DFT results

We ran r²SCAN+rVV10 with HSE06 band edges on PtSeTe on HfNBr and found that its ΔEc (PtSeTe relative to HfNBr) is 0.363 eV. We ran r²SCAN+rVV10 with HSE06 band edges on the 2D heterostructure ScOBr/ZrSeS and found that its ΔEc (ScOBr relative to ZrSeS) is 1.63 eV. We ran r²SCAN+rVV10 with HSE06 band edges on SbI3 on MoSi2N4 and found that its ΔEc (SbI₃ relative to MoSi₂N₄) is -0.452 eV. When the 2D heterostructure GaSe/PbI₂ is calculated with r²SCAN+rVV10 with HSE06 band edges, the ΔEc (GaSe relative to PbI₂) is 0.896 eV. We ran r²SCAN+rVV10 with HSE06 band edges on the 2D heterostructure WTeSe/PdS₂ and found that its ΔEc (WTeSe relative to PdS₂) is 0.067 eV. When the 2D heterostructure WSTe/HfSeS is calculated with r²SCAN+rVV10 with HSE06 band edges (remark: unreliable, as it has next to no gap), the ΔEc (WSTe relative to HfSeS) is 1.51 eV. When the 2D heterostructure In2Se3-up/GaS is calculated with r²SCAN+rVV10 with HSE06 band edges, the ΔEc (In₂Se₃-up relative to GaS) is -1.83 eV. When the 2D heterostructure CaI₂/Bi₂Te₂Se is calculated with r²SCAN+rVV10 with HSE06 band edges, the ΔEc (CaI₂ relative to Bi₂Te₂Se) is 2.52 eV.